DFT results

* Li2BaSi (Pmmn), electrons: r²SCAN + SOC (remark: The undoped crystal's own electrons and holes change the coefficient by 10 μV/K or more up to 10²⁰ per cm³ at 300 K, up to 10²⁰ at 600 K and up to 10²⁰ at 900 K, and the second set's often at heavier doping and lower temperature too. Those values, of which some even have their sign reversed, hang on the overlap, and on giving electrons and holes the same relaxation time. r2SCAN can close a real gap. HSE06 gives these bands no gap) Seebeck coefficient at 900 K and a carrier concentration of 1e+18 cm⁻³ 9 uV/K, Seebeck coefficient at 900 K and a carrier concentration of 1e+19 cm⁻³ 7 uV/K, Seebeck coefficient at 900 K and a carrier concentration of 1e+20 cm⁻³ -11 uV/K, Seebeck coefficient at 900 K and a carrier concentration of 1e+21 cm⁻³ -73 uV/K
* BAs(110) (F-43m) on CsICl2(10-11) (R-3m): r²SCAN+rVV10 W_sep 0.98 J/m², minimum distance across the interface d_min 1.86 angstrom, interface dipole Δ -0.38 eV
* Zn4MgSe5 (P3m1): DFT-r2SCAN effective mass of electrons 0.15 m₀
* Mn2PO4Cl (Pna21): r²SCAN+U % change in a per 1% change in cell volume 0.26, Δb/b (%) per 1% ΔV/V 0.39, per cent change in c-axis length for a unit-cell volume change of 1 per cent 0.36